{"formula": "orthorhombic calcium fluoride", "case": "neutral vacancy on the fluorine sublattice (V_F) (4-fold site), 24-atom cell, Ca-rich", "xc": "HSE06", "ΔE_f [eV]": 0.85}
{"formula": "C14H23NO2", "sg": "P-1, triclinic", "xc": "r²SCAN+rVV10", "volume [Å^3/atom]": 7.2}
{"formula": "Sr2VS4", "sg": "Pnn2, orthorhombic", "xc": "HSE06", "calculated energy gap [eV]": 1.77}
{"formula": "Y2PdSi2", "sg": "C2/m, monoclinic", "xc": "r²SCAN", "d ln M/d ln V": -0.05, "bulk modulus of elasticity [GPa]": 105}
{"formula": "LaPuH2Cl4", "sg": "P-6m2, hexagonal", "xc": "r²SCAN+rVV10", "magnetization M [μ_B/atom]": 0.00}
{"formula": "Ti2NbNi2", "sg": "P4/mbm", "xc": "r²SCAN", "ε_2 at 0.5 eV excluding the intraband (Drude) term": 99, "ε_2 at 0.75 eV excluding the intraband (Drude) term": 68, "ε_2 at 1 eV excluding the intraband (Drude) term": 58, "ε_2 at 1.25 eV excluding the intraband (Drude) term": 40, "ε_2 at 1.5 eV excluding the intraband (Drude) term": 28, "ε_2 at 2 eV excluding the intraband (Drude) term": 24}
{"formula": "hcp In", "sg": "P63/mmc", "xc": "r²SCAN", "remark": "doubtful", "mean Fermi speed [10⁵ m/s]": 14.00}
{"formula": "AuZn2AlTe4", "sg": "I-42m, tetragonal", "case": "on the lattice of AgZn2AlTe4", "xc": "r²SCAN", "remark": "doubtful", "mean high-frequency relative permittivity": 9.016, "directionally averaged long-wavelength refractive index": 3.003}
{"formula": "Ca2Au2AsP", "sg": "P-6m2, hexagonal", "xc": "r²SCAN", "volume [Å^3/atom]": 21.6}
{"formula": "LaScGe2O7", "sg": "C2, monoclinic", "case": "holes", "xc": "HSE06 + SOC", "Seebeck coefficient at 300 K and a carrier concentration of 1e+18 cm⁻³ [μV K⁻¹]": 674, "Seebeck coefficient at 300 K and a carrier concentration of 1e+19 cm⁻³ [μV K⁻¹]": 476, "Seebeck coefficient at 300 K and a carrier concentration of 1e+20 cm⁻³ [μV K⁻¹]": 282, "Seebeck coefficient at 300 K and a carrier concentration of 1e+21 cm⁻³ [μV K⁻¹]": 118}
{"formula": "γ-trititanium pentoxide", "xc": "r²SCAN", "crystal density [g/cm³]": 4.35, "decomposition energy ΔE_d (compound minus competing phases) [meV/atom]": 7, "density of states at the Fermi energy [per eV per atom]": 0.47, "experimental value": "density = 4.35 g/cm³ (γ, monoclinic, X-ray density)"}
{"formula": "Tb4Zn3Al", "sg": "Im-3m", "xc": "r²SCAN", "shear modulus [GPa]": 37, "Young's modulus [GPa]": 94}
{"formula": "ZrVO4", "sg": "P21/c", "xc": "r²SCAN+U", "elastic constant C46 [GPa]": -45.9}
{"formula": "Fe6OF11", "sg": "P1, triclinic", "xc": "r²SCAN+U", "Fe 3d electron count per atom (filled states)": 6.1, "Fe 3d-band center vs. VBM (occupied states) [eV]": -3.89, "O 2p electron count per atom (filled states)": 5.2, "O 2p-band center vs. VBM (occupied states) [eV]": -3.26, "F 2p electron count per atom (filled states)": 5.7, "F 2p-band center vs. VBM (occupied states) [eV]": -5.68}
{"formula": "CsTl2PaI8", "sg": "P2/m, monoclinic", "xc": "r²SCAN+rVV10", "Pa 5f electron count per atom (filled states)": 1.7, "Pa 5f-band center vs. VBM (occupied states) [eV]": -1.64, "I 5p electron count per atom (filled states)": 5.2, "I 5p-band center vs. VBM (occupied states) [eV]": -1.84}
{"formula": "Mg2SiTe4", "sg": "I-42m", "xc": "SevenNet-0 (machine-learned potential)", "remark": "doubtful: it relaxed to a cell whose proportions differ from the given one's by over 8%", "bulk modulus B_0 [GPa]": 24}